| Formula | Symmetry | Functional | Result |
|---|---|---|---|
| LuHfSbO6 | P321, trigonal | r2SCANh | volume of the conventional unit cell 336.4 Å³; number of formula units Z 3; volume per atom 12.46 Å³ |
| LiSc3Al3Si2 | P-62m, hexagonal | r2SCAN | volume of the conventional unit cell (9 atoms) 153.5 Å³ |
| GeSi2O6 | C2 | PBEsol | volume of the conventional unit cell 235.5 Å³; number of atoms in the cell 18 |
| SnSiAs2 | I-42d, tetragonal | r2SCAN | volume of the conventional unit cell (16 atoms) 389.3 Å³ |
| Pt2B | P63/mmc, hexagonal | PBE | volume of the conventional unit cell 77.99 Å³; number of atoms in the cell 6 |
| AgHfF7 | P21, monoclinic | r2SCAN+rVV10 | volume of the conventional unit cell (18 atoms) 233.1 Å³ |
| Pt3HgO6 | Cmmm, orthorhombic | PBEsol | volume of the conventional unit cell (Z = 2) 237.4 Å³ |
| Ge3Si5 | R3m, rhombohedral | GFN1-xTB (tight binding) | volume of the conventional unit cell (hexagonal axes, 24 atoms) 546.5 Å³ |
| K3MnCl5 | I4/mcm, tetragonal | r2SCAN | volume of the conventional unit cell (36 atoms) 1016 Å³; volume per atom 28.22 Å³ |
| IrRhZnAl | P4222, tetragonal | r2SCAN | volume of the conventional unit cell 213.3 Å³; number of formula units Z 4 |
| LiMgPt2 | Fm-3m, cubic | PBEsol | volume of the conventional unit cell (16 atoms) 222.9 Å³ |
| TiRuAl | Cmcm, orthorhombic | AM05 | volume of the conventional unit cell (12 atoms) 178.9 Å³ |
| RbCuRu2O8 | R-3, rhombohedral | r2SCAN | volume of the conventional unit cell (hexagonal axes) 554.4 Å³; number of formula units Z 3; volume per atom 15.40 Å³ |
| Na2BePbP2 | P3m1, trigonal | HSE06 | volume of the conventional unit cell 131.2 Å³; number of formula units Z 1; volume per atom 21.87 Å³ |
| InGa4Bi5 | I-4m2, tetragonal | r2SCAN+SOC | volume of the conventional unit cell 675.4 Å³; number of formula units Z 2 |
| BaHgO2 | P63/mmc, hexagonal | PBEsol | volume of the conventional unit cell (Z = 2) 186.1 Å³ |
| TlPa3O8 | R-3m, rhombohedral | PBEsol | volume of the conventional unit cell (hexagonal axes, Z = 3) 532.8 Å³ |
| HfTi4Bi4 | I4/m, tetragonal | r2SCAN | volume of the conventional unit cell (Z = 2) 438.3 Å³ |
| titanium(IV) oxide | P3221, trigonal | r2SCAN | volume of the conventional unit cell (9 atoms) 178.0 Å³ |
| PtMoS2Te2 | P-6m2, hexagonal | LDA | volume of the conventional unit cell 123.4 Å³; number of atoms in the cell 6 |
| MgZnPt6 | Fm-3m, cubic | PBEsol | volume of the conventional unit cell (32 atoms) 471.7 Å³ |
| V2Cr3Fe | R-3m, rhombohedral | MACE-MPA-0 (machine-learned potential) | volume of the conventional unit cell (hexagonal axes) 220.3 Å³; number of atoms in the cell 18; volume per atom 12.24 Å³ |
| rock-salt VN | Fm-3m | GFN1-xTB (tight binding) | volume of the conventional unit cell 66.66 Å³; number of atoms in the cell 8 |
| Hg6S4SeTe | Cm | PBEsol | volume of the conventional unit cell (24 atoms) 655.6 Å³; volume per atom 27.32 Å³ |
| AlGa | R-3m, rhombohedral | LDA | volume of the conventional unit cell (hexagonal axes, 6 atoms) 97.83 Å³ |
| Ni2CuAl | P-3m1, trigonal | r2SCAN | volume of the conventional unit cell 270.5 Å³; number of atoms in the cell 24 |
| ZrIrSn | P-62c, hexagonal | r2SCAN0 | volume of the conventional unit cell 339.7 Å³; number of formula units Z 6 |
| Sc3In | Pm-3m | r2SCAN | volume of the conventional unit cell 92.61 Å³; number of atoms in the cell 4 |
| Ba2IrSi | P-3m1, trigonal | r2SCAN | volume of the conventional unit cell 123.6 Å³; number of atoms in the cell 4 |
| NbMoTe4 | Cm | rVV10 | volume of the conventional unit cell 324.7 Å³; number of formula units Z 2 |
| InBAs2 | P-4m2 | LDA | volume of the conventional unit cell 78.50 Å³; number of formula units Z 1 |
| La2RuCo3 | P63/mmc, hexagonal | PBEsol | volume of the conventional unit cell (12 atoms) 192.2 Å³ |